Computed values

Measurements on Ca2Nb2O7 (P21) find a density of 4.39 g/cm³. We ran r2SCAN meta-GGA on Ca2Nb2O7 (Cmc21) and found that its E_above_hull is 22 meV/atom, its crystal binding energy relative to isolated atoms is 6.53 eV/atom and its D_calc is 4.39 g/cm3.
We ran r2SCAN meta-GGA on Rb3Na(CO3)2 (P-3m1) and found that its E_above_hull is 13 meV/atom, its crystal binding energy relative to isolated atoms is 4.84 eV/atom and its D_calc is 3.36 g/cm3.
When LiTlCl4 (P-42c) is calculated with r2SCAN+rVV10, the E_above_hull is 51 meV/atom, the crystal binding energy relative to isolated atoms is 2.82 eV/atom, the D_calc is 3.69 g/cm3 and the heat of formation with spin-orbit effects included is -1.274 eV/atom.
In the lab, Sr2GeS4 (monoclinic, P21/m) shows a density of 3.51 g/cm³. We ran r2SCAN+rVV10 on Sr2GeS4 (No. 62) and found that its E_above_hull is 23 meV/atom, its crystal binding energy relative to isolated atoms is 4.53 eV/atom and its D_calc is 3.14 g/cm3.
We ran r2SCAN meta-GGA on GdNbO4 (P2/c) and found that its E_above_hull is 0.0 meV/atom, its crystal binding energy relative to isolated atoms is 7.05 eV/atom and its D_calc is 6.90 g/cm3.
When Sr3ScAs3 (No. 62) is calculated with r2SCAN+rVV10, the E_above_hull is 0.0 meV/atom, the crystal binding energy relative to isolated atoms is 4.19 eV/atom and the D_calc is 4.29 g/cm3.
We ran r2SCAN+rVV10 on La3SbS6 (No. 36) and found that its E_above_hull is 49 meV/atom, its crystal binding energy relative to isolated atoms is 5.33 eV/atom, its D_calc is 4.48 g/cm3 and its heat of formation with spin-orbit effects included is -1.933 eV/atom.
When TlMnBr2F (No. 123) is calculated with r2SCAN+U+rVV10, the E_above_hull is 28 meV/atom, the D_calc is 6.05 g/cm3 and the heat of formation with spin-orbit effects included is -1.588 eV/atom.
When Zn3GaAlSe6 (No. 146) is calculated with r2SCAN meta-GGA, the E_above_hull is 22 meV/atom, the crystal binding energy relative to isolated atoms is 3.21 eV/atom and the D_calc is 4.83 g/cm3.
As measured, BiOF (zavaritskite, P4/nmm) has a density of 9.21 g/cm³ (calculated from X-ray cell). We ran r2SCAN meta-GGA on BiOF (No. 62) and found that its E_above_hull is 38 meV/atom, its crystal binding energy relative to isolated atoms is 3.91 eV/atom, its D_calc is 9.03 g/cm3 and its heat of formation with spin-orbit effects included is -1.748 eV/atom.
When BaCuBS3 (No. 12) is calculated with r2SCAN meta-GGA, the E_above_hull is 44 meV/atom, the crystal binding energy relative to isolated atoms is 4.61 eV/atom and the D_calc is 3.86 g/cm3.
We ran r2SCAN meta-GGA on PdCrTiO6 (No. 102) and found that its E_above_hull is 44 meV/atom, its crystal binding energy relative to isolated atoms is 5.21 eV/atom and its D_calc is 5.49 g/cm3.
When Li4CoHfO6 (No. 5) is calculated with r2SCAN+U, the E_above_hull is 42 meV/atom, the D_calc is 5.51 g/cm3 and the heat of formation with spin-orbit effects included is -2.339 eV/atom.
We ran r2SCAN meta-GGA on Cs2Cu2Si8O19 (P21/m) and found that its E_above_hull is 0.0 meV/atom, its crystal binding energy relative to isolated atoms is 5.90 eV/atom and its D_calc is 3.09 g/cm3.
In the lab, Tl3SiTe3 (P-1) shows a density of 7.37 g/cm³ (triclinic, X-ray density from lattice parameters). When Tl3SiTe3 (No. 2) is calculated with r2SCAN+rVV10, the E_above_hull is 0.0 meV/atom, the crystal binding energy relative to isolated atoms is 3.08 eV/atom, the D_calc is 7.29 g/cm3 and the heat of formation with spin-orbit effects included is -0.256 eV/atom.
When CaHfZn (No. 129) is calculated with r2SCAN meta-GGA, the E_above_hull is 67 meV/atom, the crystal binding energy relative to isolated atoms is 3.43 eV/atom, the D_calc is 6.54 g/cm3 and the heat of formation with spin-orbit effects included is -0.121 eV/atom.
When TlIn5I6 (No. 12) is calculated with r2SCAN+rVV10, the E_above_hull is 55 meV/atom, the crystal binding energy relative to isolated atoms is 2.53 eV/atom, the D_calc is 5.20 g/cm3 and the heat of formation with spin-orbit effects included is -0.473 eV/atom.
When KPdPaTe3 (No. 63) is calculated with r2SCAN+rVV10, the E_above_hull is 0.0 meV/atom, the crystal binding energy relative to isolated atoms is 4.34 eV/atom, the D_calc is 6.87 g/cm3 and the heat of formation with spin-orbit effects included is -1.052 eV/atom.
We ran r2SCAN meta-GGA on Rb2SrCeO4 (No. 10) and found that its E_above_hull is 0.0 meV/atom, its crystal binding energy relative to isolated atoms is 5.01 eV/atom and its D_calc is 5.12 g/cm3.
When MnSb2N4H8S4 (No. 15) is calculated with r2SCAN+rVV10, the E_above_hull is 109 meV/atom, the crystal binding energy relative to isolated atoms is 3.42 eV/atom, the D_calc is 3.28 g/cm3 and the heat of formation with spin-orbit effects included is -0.302 eV/atom.
When C3H5BrN2O (No. 14) is calculated with r2SCAN+rVV10, the E_above_hull is 344 meV/atom, the crystal binding energy relative to isolated atoms is 4.25 eV/atom and the D_calc is 2.09 g/cm3.
We ran r2SCAN+U on MgMnV4O12 (C2) and found that its E_above_hull is 81 meV/atom and its D_calc is 3.25 g/cm3.
When Ba6Bi2P (P21/c) is calculated with r2SCAN+rVV10, the E_above_hull is 51 meV/atom, the crystal binding energy relative to isolated atoms is 3.45 eV/atom, the D_calc is 5.10 g/cm3 and the heat of formation with spin-orbit effects included is -0.994 eV/atom.
We ran r2SCAN+rVV10 on In3PaBr7 (No. 8) and found that its E_above_hull is 43 meV/atom, its crystal binding energy relative to isolated atoms is 3.43 eV/atom, its D_calc is 4.92 g/cm3 and its heat of formation with spin-orbit effects included is -1.133 eV/atom.
We ran r2SCAN meta-GGA on KPH2S2 (No. 15) and found that its E_above_hull is 0.0 meV/atom, its crystal binding energy relative to isolated atoms is 3.09 eV/atom and its D_calc is 1.70 g/cm3.
We ran r2SCAN+U on Cs2UI2Cl4 (No. 139) and found that its E_above_hull is 8 meV/atom and its D_calc is 4.15 g/cm3.
In experiments on S (Fddd), the cohesive energy is 66.1 kcal/mol, or 2.87 eV per atom (0 K). In experiments on S (S8 molecular solid, Fddd), the density is 2.07 g/cm³ (298 K). We ran r2SCAN+rVV10 on S (C2221) and found that its E_above_hull is 29 meV/atom, its crystal binding energy relative to isolated atoms is 3.05 eV/atom and its D_calc is 2.15 g/cm3.
We ran r2SCAN+U on Al4VO7 (No. 63) and found that its E_above_hull is 103 meV/atom and its D_calc is 3.27 g/cm3.
We ran r2SCAN+rVV10 on Tl2Pu2TeSe6 (C2/m) and found that its E_above_hull is 74 meV/atom, its crystal binding energy relative to isolated atoms is 3.78 eV/atom, its D_calc is 7.26 g/cm3 and its heat of formation with spin-orbit effects included is -0.931 eV/atom.
When RbPbIF2 (No. 63) is calculated with r2SCAN meta-GGA, the E_above_hull is 0.0 meV/atom, the crystal binding energy relative to isolated atoms is 3.55 eV/atom, the D_calc is 5.69 g/cm3 and the heat of formation with spin-orbit effects included is -2.164 eV/atom.
We ran r2SCAN+rVV10 on Li2AgReCl8 (No. 10) and found that its E_above_hull is 26 meV/atom, its crystal binding energy relative to isolated atoms is 3.30 eV/atom, its D_calc is 3.77 g/cm3 and its heat of formation with spin-orbit effects included is -1.223 eV/atom.
We ran r2SCAN+rVV10 on Ba2CaNpS6 (No. 14) and found that its E_above_hull is 84 meV/atom, its crystal binding energy relative to isolated atoms is 5.01 eV/atom, its D_calc is 4.57 g/cm3 and its heat of formation with spin-orbit effects included is -2.023 eV/atom.